| formula | space group | system | theory | density of states within about 0.4 eV of the Fermi energy [states/eV per atom] |
|---|---|---|---|---|
| tetragonal HfCo4Ga3 | P4/mmm | - | GGA-PBEsol | 0.667 |
| monoclinic GaP5 | Cc | at 6 gigapascals | rev-vdW-DF2 | 0.252 |